{"formula": "orthorhombic InS (indium(II) sulfide)", "sg": "Pnnm", "xc": "r2SCAN+SOC", "intrinsic S at 900 K [uV/K]": -300}
{"formula": "orthorhombic CuGeIrS4", "sg": "Imma", "xc": "r2SCAN+SOC", "remark": "The undoped crystal's own electrons and holes change the coefficient by 10 μV/K or more up to 10¹⁹ per cm³ at 900 K, and the second set's often at heavier doping and lower temperature too. Those values, of which some even have their sign reversed, hang on the gap, and on giving electrons and holes the same relaxation time. r2SCAN usually makes a gap too narrow. HSE06 gives these bands a gap of 1.37 eV", "intrinsic S at 600 K [uV/K]": -201, "intrinsic S at 900 K [uV/K]": -218}
{"formula": "monoclinic Ag2S3SnTeZn", "sg": "Cm", "xc": "r2SCAN+SOC", "remark": "The undoped crystal's own electrons and holes change the coefficient by 10 μV/K or more up to 10¹⁹ per cm³ at 600 K and up to 10²⁰ at 900 K, and the second set's often at heavier doping and lower temperature too. Those values, of which some even have their sign reversed, hang on the gap, and on giving electrons and holes the same relaxation time. r2SCAN usually makes a gap too narrow. HSE06 gives these bands a gap of 0.89 eV", "300 K undoped thermopower along the axis of third-highest σ [uV/K]": -489, "600 K undoped thermopower along the axis of third-highest σ [uV/K]": -268, "900 K undoped thermopower along the axis of third-highest σ [uV/K]": -209}
{"formula": "rhombohedral Bi2GeSe4", "sg": "R3m", "xc": "r2SCAN+SOC", "remark": "The undoped crystal's own electrons and holes change the coefficient by 10 μV/K or more up to 10¹⁹ per cm³ at 300 K, up to 10²⁰ at 600 K and up to 10²⁰ at 900 K, and the second set's often at heavier doping and lower temperature too. Those values, of which some even have their sign reversed, hang on the overlap, and on giving electrons and holes the same relaxation time. r2SCAN can close a real gap. HSE06 gives these bands a gap of 0.03 eV", "intrinsic Seebeck coefficient along the a axis at room temperature [uV/K]": 21, "intrinsic Seebeck coefficient along the a axis at 600 K [uV/K]": 3, "intrinsic Seebeck coefficient along the a axis at 900 K [uV/K]": -20, "thermoelectric power of the undoped crystal parallel to the c axis at room temperature [uV/K]": 130, "thermoelectric power of the undoped crystal parallel to the c axis at 600 K [uV/K]": 131, "thermoelectric power of the undoped crystal parallel to the c axis at 900 K [uV/K]": 77}
{"formula": "rhombohedral ordered Mg0.5Cd0.5Te", "sg": "R3m", "xc": "r2SCAN+SOC", "intrinsic Seebeck coefficient along the a axis at 900 K [uV/K]": -569, "thermoelectric power of the undoped crystal parallel to the c axis at 900 K [uV/K]": -701}
{"formula": "orthorhombic As2BaSrZn", "sg": "Cmc21", "xc": "HSE06+SOC", "intrinsic S at 600 K [uV/K]": -279, "intrinsic S at 900 K [uV/K]": -200}
{"formula": "tetragonal Ag3O4Sb", "sg": "P4122", "xc": "r2SCAN+SOC", "remark": "The undoped crystal's own electrons and holes change the coefficient by 10 μV/K or more up to 10¹⁹ per cm³ at 300 K, up to 10²⁰ at 600 K and up to 10²¹ at 900 K, and the second set's often at heavier doping and lower temperature too. Those values, of which some even have their sign reversed, hang on the gap, and on giving electrons and holes the same relaxation time. r2SCAN usually makes a gap too narrow. HSE06 gives these bands a gap of 1.04 eV", "intrinsic S at room temperature [uV/K]": -316, "intrinsic S at 600 K [uV/K]": -192, "intrinsic S at 900 K [uV/K]": -161}
{"formula": "thallium indium sulfide-III", "xc": "HSE06+SOC", "intrinsic Seebeck coefficient along the a axis at 600 K [uV/K]": -574, "intrinsic Seebeck coefficient along the a axis at 900 K [uV/K]": -394, "thermoelectric power of the undoped crystal parallel to the c axis at 600 K [uV/K]": 376, "thermoelectric power of the undoped crystal parallel to the c axis at 900 K [uV/K]": 271}
{"formula": "monoclinic AlGa2Te3", "sg": "C2/m", "xc": "HSE06+SOC", "thermopower S (undoped, best-conducting direction, 900 K) [uV/K]": -333, "intrinsic S at T = 900 K along the principal axis with the second-largest σ [uV/K]": 578, "900 K undoped thermopower along the axis of third-highest σ [uV/K]": -874}
{"formula": "monoclinic Ag6SeTe2", "sg": "C2/m", "xc": "HSE06+SOC", "intrinsic S at room temperature [uV/K]": -41, "intrinsic S at 600 K [uV/K]": -66, "intrinsic S at 900 K [uV/K]": -48}
{"formula": "orthorhombic ordered Sn0.5Ge0.5Te", "sg": "Pnma", "xc": "HSE06+SOC", "Seebeck coefficient S_b of the undoped material at room temperature [uV/K]": -470, "Seebeck coefficient S_b of the undoped material at 600 K [uV/K]": -226, "Seebeck coefficient S_b of the undoped material at 900 K [uV/K]": -151}
{"formula": "rhombohedral Cu4P10Sn", "sg": "R3m", "xc": "HSE06+SOC", "intrinsic S at 600 K [uV/K]": -490, "intrinsic S at 900 K [uV/K]": -356}
{"formula": "Ga2Te5", "sg": "Cmc21", "xc": "r2SCAN+SOC", "remark": "The undoped crystal's own electrons and holes change the coefficient by 10 μV/K or more up to 10¹⁹ per cm³ at 900 K, and the second set's often at heavier doping and lower temperature too. Those values hang on the gap, and on giving electrons and holes the same relaxation time. r2SCAN usually makes a gap too narrow", "intrinsic S at 600 K [uV/K]": -174, "intrinsic S at 900 K [uV/K]": -119}
{"formula": "GeSiSe3", "sg": "C2/m", "xc": "HSE06+SOC", "intrinsic S at 900 K [uV/K]": -387}
{"formula": "tetragonal Ag6S8TaV", "sg": "P-4m2", "xc": "r2SCAN+SOC", "remark": "The undoped crystal's own electrons and holes change the coefficient by 10 μV/K or more up to 10¹⁸ per cm³ at 900 K, and the second set's often at heavier doping and lower temperature too. Those values hang on the gap, and on giving electrons and holes the same relaxation time. r2SCAN usually makes a gap too narrow. HSE06 gives these bands a gap of 1.84 eV", "intrinsic Seebeck coefficient along the a axis at 600 K [uV/K]": 875, "intrinsic Seebeck coefficient along the a axis at 900 K [uV/K]": 628, "thermoelectric power of the undoped crystal parallel to the c axis at 600 K [uV/K]": 494, "thermoelectric power of the undoped crystal parallel to the c axis at 900 K [uV/K]": 434}
{"formula": "orthorhombic Cu2S2Se2SnZn", "sg": "Fmm2", "xc": "r2SCAN+SOC", "remark": "The undoped crystal's own electrons and holes change the coefficient by 10 μV/K or more up to 10¹⁸ per cm³ at 300 K, up to 10¹⁹ at 600 K and up to 10²⁰ at 900 K, and the second set's often at heavier doping and lower temperature too. Those values, of which some even have their sign reversed, hang on the gap, and on giving electrons and holes the same relaxation time. r2SCAN usually makes a gap too narrow. HSE06 gives these bands a gap of 0.82 eV", "intrinsic S at room temperature [uV/K]": -161, "intrinsic S at 600 K [uV/K]": -91, "intrinsic S at 900 K [uV/K]": -75}
{"formula": "WMo2Te4Se2", "sg": "P3m1", "xc": "r2SCAN+SOC", "remark": "The undoped crystal's own electrons and holes change the coefficient by 10 μV/K or more up to 10¹⁹ per cm³ at 600 K and up to 10²⁰ at 900 K, and the second set's often at heavier doping and lower temperature too. Those values, of which some even have their sign reversed, hang on the gap, and on giving electrons and holes the same relaxation time. r2SCAN usually makes a gap too narrow. HSE06 gives these bands a gap of 0.71 eV", "intrinsic Seebeck coefficient along the a axis at room temperature [uV/K]": -390, "intrinsic Seebeck coefficient along the a axis at 600 K [uV/K]": -256, "intrinsic Seebeck coefficient along the a axis at 900 K [uV/K]": -206}
{"formula": "monoclinic AgCuTe3Zr", "sg": "C2/m", "xc": "HSE06+SOC", "intrinsic S at room temperature [uV/K]": 290, "intrinsic S at 600 K [uV/K]": 105, "intrinsic S at 900 K [uV/K]": 65}
{"formula": "tetragonal Cu2ZnSnS4 (copper zinc tin sulphide)", "sg": "I-4", "xc": "HSE06+SOC", "intrinsic S at 900 K [uV/K]": -382}
{"formula": "rhombohedral ordered Ba0.8Sr0.2Te", "sg": "R-3m", "xc": "HSE06+SOC", "intrinsic Seebeck coefficient along the a axis at 900 K [uV/K]": -341}
{"formula": "monoclinic CaGeSe2", "sg": "Pm", "xc": "r2SCAN+SOC", "remark": "The undoped crystal's own electrons and holes change the coefficient by 10 μV/K or more up to 10¹⁸ per cm³ at 900 K, and the second set's often at heavier doping and lower temperature too. Those values hang on the gap, and on giving electrons and holes the same relaxation time. r2SCAN usually makes a gap too narrow. HSE06 gives these bands a gap of 1.05 eV", "thermopower S (undoped, best-conducting direction, 600 K) [uV/K]": -105, "thermopower S (undoped, best-conducting direction, 900 K) [uV/K]": -84, "intrinsic S at T = 600 K along the principal axis with the second-largest σ [uV/K]": -95, "intrinsic S at T = 900 K along the principal axis with the second-largest σ [uV/K]": -56, "600 K undoped thermopower along the axis of third-highest σ [uV/K]": 99, "900 K undoped thermopower along the axis of third-highest σ [uV/K]": 17}
{"formula": "trigonal trimagnesium dibismuthide", "xc": "HSE06+SOC", "intrinsic S at room temperature [uV/K]": -35, "intrinsic S at 600 K [uV/K]": -60, "intrinsic S at 900 K [uV/K]": -76}
{"formula": "Ca4Ni3C5", "sg": "C2/m", "xc": "HSE06+SOC", "thermopower S (undoped, best-conducting direction, 300 K) [uV/K]": -21, "thermopower S (undoped, best-conducting direction, 600 K) [uV/K]": -44, "thermopower S (undoped, best-conducting direction, 900 K) [uV/K]": -64, "intrinsic S at room temperature along the principal axis with the second-largest σ [uV/K]": 52, "intrinsic S at T = 600 K along the principal axis with the second-largest σ [uV/K]": 84, "intrinsic S at T = 900 K along the principal axis with the second-largest σ [uV/K]": 100}
{"formula": "monoclinic As4HfNi2Pd2TiZr", "sg": "Pm", "xc": "r2SCAN+SOC", "remark": "The undoped crystal's own electrons and holes change the coefficient by 10 μV/K or more up to 10²⁰ per cm³ at 300 K, up to 10²¹ at 600 K and up to 10²¹ at 900 K, and the second set's often at heavier doping and lower temperature too. Those values, of which some even have their sign reversed, hang on the overlap, and on giving electrons and holes the same relaxation time. r2SCAN can close a real gap. HSE06 gives these bands no gap", "thermopower S (undoped, best-conducting direction, 300 K) [uV/K]": 14, "thermopower S (undoped, best-conducting direction, 600 K) [uV/K]": 36, "thermopower S (undoped, best-conducting direction, 900 K) [uV/K]": 41, "intrinsic S at room temperature along the principal axis with the second-largest σ [uV/K]": -21, "intrinsic S at T = 600 K along the principal axis with the second-largest σ [uV/K]": -48, "intrinsic S at T = 900 K along the principal axis with the second-largest σ [uV/K]": -49}
{"formula": "orthorhombic BaMg5Si3", "sg": "Cmcm", "xc": "HSE06+SOC", "intrinsic S at room temperature [uV/K]": 26, "intrinsic S at 600 K [uV/K]": 3, "intrinsic S at 900 K [uV/K]": -6}
{"formula": "Sr2Bi", "sg": "I4/mmm", "xc": "HSE06+SOC", "intrinsic Seebeck coefficient along the a axis at 600 K [uV/K]": -23, "intrinsic Seebeck coefficient along the a axis at 900 K [uV/K]": -32, "thermoelectric power of the undoped crystal parallel to the c axis at room temperature [uV/K]": 154, "thermoelectric power of the undoped crystal parallel to the c axis at 600 K [uV/K]": 141, "thermoelectric power of the undoped crystal parallel to the c axis at 900 K [uV/K]": 79}
{"formula": "orthorhombic RuBr3 (ruthenium tribromide)", "sg": "Pmmn", "xc": "HSE06+SOC", "intrinsic Seebeck coefficient along the a axis at 600 K [uV/K]": -753, "intrinsic Seebeck coefficient along the a axis at 900 K [uV/K]": -518, "thermoelectric power of the undoped crystal parallel to the c axis at 600 K [uV/K]": -455, "thermoelectric power of the undoped crystal parallel to the c axis at 900 K [uV/K]": -261}
{"formula": "tetragonal Ag2BeGeO4", "sg": "I-4", "xc": "r2SCAN+SOC", "remark": "The undoped crystal's own electrons and holes change the coefficient by 10 μV/K or more up to 10¹⁹ per cm³ at 900 K, and the second set's often at heavier doping and lower temperature too. Those values, of which some even have their sign reversed, hang on the gap, and on giving electrons and holes the same relaxation time. r2SCAN usually makes a gap too narrow. HSE06 gives these bands a gap of 2.16 eV", "intrinsic Seebeck coefficient along the a axis at 600 K [uV/K]": -642, "intrinsic Seebeck coefficient along the a axis at 900 K [uV/K]": -443, "thermoelectric power of the undoped crystal parallel to the c axis at 600 K [uV/K]": -796, "thermoelectric power of the undoped crystal parallel to the c axis at 900 K [uV/K]": -527}
{"formula": "orthorhombic CdHg2SeTe2", "sg": "Cmc21", "xc": "r2SCAN+SOC", "remark": "The undoped crystal's own electrons and holes change the coefficient by 10 μV/K or more up to 10¹⁹ per cm³ at 300 K, up to 10²⁰ at 600 K and up to 10²⁰ at 900 K, and the second set's often at heavier doping and lower temperature too. Those values, of which some even have their sign reversed, hang on the gap, and on giving electrons and holes the same relaxation time. r2SCAN can close a real gap. HSE06 gives these bands a gap of 0.25 eV", "intrinsic S at room temperature [uV/K]": -79, "intrinsic S at 600 K [uV/K]": -79, "intrinsic S at 900 K [uV/K]": -78}
{"formula": "triclinic BaP10Si7", "sg": "P1", "xc": "r2SCAN+SOC", "remark": "The undoped crystal's own electrons and holes change the coefficient by 10 μV/K or more up to 10¹⁸ per cm³ at 900 K, and the second set's often at heavier doping and lower temperature too. Those values hang on the gap, and on giving electrons and holes the same relaxation time. r2SCAN usually makes a gap too narrow. HSE06 gives these bands a gap of 1.38 eV", "intrinsic S at 600 K [uV/K]": -587, "intrinsic S at 900 K [uV/K]": -469}
{"formula": "AgIn3Sb2Te2", "sg": "P-4m2", "xc": "r2SCAN+SOC", "remark": "The undoped crystal's own electrons and holes change the coefficient by 10 μV/K or more up to 10¹⁹ per cm³ at 300 K, up to 10¹⁹ at 600 K and up to 10²⁰ at 900 K, and the second set's often at heavier doping and lower temperature too. Those values, of which some even have their sign reversed, hang on the gap, and on giving electrons and holes the same relaxation time. r2SCAN usually makes a gap too narrow. HSE06 gives these bands a gap of 0.27 eV", "intrinsic Seebeck coefficient along the a axis at 600 K [uV/K]": -69, "intrinsic Seebeck coefficient along the a axis at 900 K [uV/K]": -83, "thermoelectric power of the undoped crystal parallel to the c axis at room temperature [uV/K]": -68, "thermoelectric power of the undoped crystal parallel to the c axis at 600 K [uV/K]": -77, "thermoelectric power of the undoped crystal parallel to the c axis at 900 K [uV/K]": -101}
{"formula": "orthorhombic CdK2Pb", "sg": "Cmcm", "xc": "HSE06+SOC", "intrinsic Seebeck coefficient along the a axis at room temperature [uV/K]": 24, "intrinsic Seebeck coefficient along the a axis at 600 K [uV/K]": 46, "intrinsic Seebeck coefficient along the a axis at 900 K [uV/K]": 62, "Seebeck coefficient S_b of the undoped material at room temperature [uV/K]": 415, "Seebeck coefficient S_b of the undoped material at 600 K [uV/K]": 221, "Seebeck coefficient S_b of the undoped material at 900 K [uV/K]": 176}